Computed values

* Cu2ZnSnS4(100) (I-4)/ZnS(100) (F-43m): r2SCAN+rVV10 minimum interfacial distance 2.26 Å
* MgAl2O4(100) (Fd-3m)/YN(100) (Fm-3m): r2SCAN+rVV10 minimum interfacial distance 1.83 Å